Simulation summary

With PBEsol+DMFT at 600 K with a fixed double counting, we obtain for NaCr₂S₄ (P2/m, monoclinic) a smaller of the magnetic-ion shares of the valence and conduction band edge states in DMFT, taken as 0 when no gap exists or a wide band sets it of 0.00 %.
Calculations on Ni₆InPb (P4/mmm, tetragonal) with r²SCAN+DMFT at 600 K with a fixed double counting yield a smaller of the magnetic-ion shares of the valence and conduction band edge states in DMFT, taken as 0 when no gap exists or a wide band sets it of 0.00 %.
Calculations on NiPd5P (P4/mmm) (double counting: fixed, bands: pbesol, kelvin: 600) with PBEsol+DMFT at 600 K with a fixed double counting yield a smaller of the magnetic-ion shares of the valence and conduction band edge states in DMFT, taken as 0 when no gap exists or a wide band sets it of 0.00 %.
With r²SCAN+DMFT at 600 K, we obtain for CuBe₃O₄ (I4̄2m, tetragonal) (double counting: following, bands: r2scan, kelvin: 600) a smaller of the magnetic-ion shares of the valence and conduction band edge states in DMFT, taken as 0 when no gap exists or a wide band sets it of 46 %.
Calculations on SrTcO3 (Pnma) (double counting: following, bands: pbesol, kelvin: 600) with PBEsol+DMFT at 600 K yield a smaller of the magnetic-ion shares of the valence and conduction band edge states in DMFT, taken as 0 when no gap exists or a wide band sets it of 70 %.
With PBEsol+DMFT at 600 K with a fixed double counting, we obtain for Fe₂Co₃Sb (P3̄m1, trigonal) (double counting: fixed, bands: pbesol, kelvin: 600) a smaller of the magnetic-ion shares of the valence and conduction band edge states in DMFT, taken as 0 when no gap exists or a wide band sets it of 0.00 % and a mean persistent Fe moment (DMFT) of 2.62 μ_B.
With r²SCAN+DMFT at 600 K with a fixed double counting, we obtain for Ti₂VPt₅ (Ibam, orthorhombic) a smaller of the magnetic-ion shares of the valence and conduction band edge states in DMFT, taken as 0 when no gap exists or a wide band sets it of 0.00 %.
With r²SCAN+DMFT at 600 K, we obtain for BaNiN (Pnma, orthorhombic) (double counting: following, bands: r2scan, kelvin: 600) a smaller of the magnetic-ion shares of the valence and conduction band edge states in DMFT, taken as 0 when no gap exists or a wide band sets it of 0.00 %.